According to PBEsol, Ta3Zn2N (space group P4132, #213) has a VRH shear modulus G of 131.8 GPa, a VRH Young's modulus of 330.8 GPa, a C11 of 383.6 GPa, a C12 of 146.2 GPa, a C44 of 141.2 GPa and a νH of 0.255. At the PBEsol level, LaGaF6 (space group R-3, #148) shows a VRH shear modulus G of 13.48 GPa, a VRH Young's modulus of 21.55 GPa, a C11 of 23.45 GPa, a C12 of -16.73 GPa and a C13 of 3.34 GPa. According to MACE-MPA-0 (machine-learned potential), NbV3C4 (space group Pmmm, #47) has a VRH shear modulus G of 182.7 GPa, a VRH Young's modulus of 460.8 GPa, a νH of 0.261, a polycrystalline longitudinal sound velocity of 9.449 km/s, an aggregate shear-wave velocity VS of 5.373 km/s and a Debye temperature from elastic constants of 835.7 K. At the r2SCAN level, GaSeO (space group P1, #1) (remark: doubtful: the k-mesh, or the interpolation on it, may be too coarse) shows a VRH shear modulus G of 24.63 GPa and a VRH Young's modulus of 65.81 GPa. At the EAM (force field) level, Pt3PdNi4 (space group P4mm, #99) shows a VRH shear modulus G of 56.95 GPa, a VRH Young's modulus of 156.1 GPa, a C11 of 291.2 GPa, a C12 of 142.5 GPa, a C13 of 181.3 GPa and a C33 of 221.1 GPa. According to PET-MAD-S 1.6 (machine-learned potential), ordered Cd0.75Hg0.25S0.25Se0.75 (space group P3m1, #156) has a VRH shear modulus G of 16.09 GPa, a VRH Young's modulus of 43.57 GPa, a C11 of 72.78 GPa, a C12 of 39.68 GPa, a C13 of 35.68 GPa and a C33 of 79.24 GPa. At the MACE-MPA-0 (machine-learned potential) level, W4Nb3 (space group R3m) shows a VRH shear modulus G of 97.11 GPa, a VRH Young's modulus of 262.3 GPa, a C11 of 418.6 GPa, a C12 of 218.4 GPa, a C13 of 244.8 GPa and a C33 of 378.8 GPa. According to PET-OMat-S (machine-learned potential), HfTa2CrC3 (space group R3m, #160) has a VRH shear modulus G of 126.6 GPa, a VRH Young's modulus of 320.9 GPa, a C11 of 456.7 GPa, a C12 of 140.4 GPa, a C13 of 140.8 GPa and a C33 of 333.1 GPa. At the SevenNet-0 (machine-learned potential) level, ordered HgS0.6Se0.4 (space group Cm, #8) shows a VRH shear modulus G of 11.04 GPa, a VRH Young's modulus of 30.63 GPa, a νH of 0.387, a polycrystalline longitudinal sound velocity of 2.858 km/s, an aggregate shear-wave velocity VS of 1.229 km/s and a Debye temperature from elastic constants of 135.3 K. According to rVV10, TiVHf2S8 (space group P-3m1, #164) has a VRH shear modulus G of 25.61 GPa, a VRH Young's modulus of 63.60 GPa, a C11 of 132.0 GPa, a C12 of 32.63 GPa, a C13 of 13.45 GPa and a C33 of 44.15 GPa. At the PET-OMat-S (machine-learned potential) level, CoPtIr2Si5 (space group P3m1, #156) shows a VRH shear modulus G of 24.15 GPa, a VRH Young's modulus of 69.05 GPa, a C11 of 199.6 GPa, a C12 of 157.3 GPa, a C13 of 137.8 GPa and a C33 of 206.8 GPa. At the PET-OMat-S (machine-learned potential) level, ZrTaNb2Ge2 (space group P4mm, #99) shows a VRH shear modulus G of 51.62 GPa, a VRH Young's modulus of 140.0 GPa, a C11 of 205.3 GPa, a C12 of 193.0 GPa, a C13 of 83.55 GPa and a C33 of 327.8 GPa. According to MACE-MPA-0 (machine-learned potential), ordered CaHf0.5Zr0.5O3 (space group C2/m, #12) has a VRH shear modulus G of 61.63 GPa, a VRH Young's modulus of 160.2 GPa, a max. Γ phonon freq. (computed cell) of 714.4 1/cm, an alloy formation enthalpy from the Cmcm parent compounds CaZrO3 and CaHfO3 of 1.136 meV/atom, a νH of 0.300 and a polycrystalline longitudinal sound velocity of 6.131 km/s. At the PET-OMat-S (machine-learned potential) level, Al5MoRh4 (space group P4/mmm) shows a VRH shear modulus G of 83.41 GPa, a VRH Young's modulus of 217.2 GPa, a C11 of 267.8 GPa, a C12 of 152.1 GPa, a C13 of 136.8 GPa and a C33 of 262.1 GPa. At the PET-OMat-S (machine-learned potential) level, LaMg6In2 (space group P4/mmm, #123) shows a VRH shear modulus G of 19.74 GPa, a VRH Young's modulus of 50.79 GPa, a C11 of 59.46 GPa, a C12 of 27.17 GPa, a C13 of 31.60 GPa and a C33 of 57.30 GPa. At the r2SCAN level, SrIrF6 (space group R-3, #148) (remark: doubtful: it relaxed to a cell whose proportions differ from the given one's by over 8%) shows a VRH shear modulus G of 5.74 GPa, a VRH Young's modulus of 15.05 GPa, a C11 of 17.42 GPa, a C12 of 6.65 GPa, a C13 of 11.68 GPa and a C33 of 34.54 GPa.